Computed values

| crystal | symmetry | theory | calculated energy band gap [eV] |
|---|---|---|---|
| Nb3SI3Br3Cl | P3m1 | HSE06 hybrid DFT | 1.51 |